Simulation summary

Compound	Space group	Case	Functional	Remark	Highest phonon wavenumber at q = 0 (without LO–TO splitting) [1/cm]
RuN2 (ruthenium dinitride)	Pnnm, no. 58	at 9 gigapascals	optB88-vdW	without LO-TO splitting	973
Ga1 In1 Te3	Cmc2_1, no. 36	-	r2SCAN+D3(BJ)	without LO-TO splitting	231